DFT results

r2SCAN gives La3PtCu2In3 [P-62m] a unit cell volume (9 atoms) of 214.1 Å³.
PBEsol gives rocksalt barium selenide [Fm-3m] a unit cell volume of 280.8 Å³ and a number of formula units Z of 4.
r2SCAN gives HfZr5AlSb2 [Amm2] a unit cell volume (18 atoms) of 398.4 Å³.
PBE gives SrGaGeH [P3m1] a unit cell volume (4 atoms) of 79.12 Å³ and a volume per atom of 19.78 Å³.
PBE0 predicts that HfMoSb4 [Cm] has a unit cell volume of 271.4 Å³ and a number of atoms in the cell of 12.
SCAN+rVV10 predicts that MgGeSe2 [P4/mmm] has a unit cell volume (4 atoms) of 84.21 Å³.
r2SCAN predicts that CaTi3O7 [Pnma] has a unit cell volume of 583.4 Å³ and a number of formula units Z of 4.
r2SCAN predicts that BaPtZn [P-6m2] has a unit cell volume of 78.18 Å³ and a number of atoms in the cell of 3.